DFT results

beryllium sulfide (space group P6₃mc) / DFT-r2SCAN / electron polaron mass: 0.66 m_e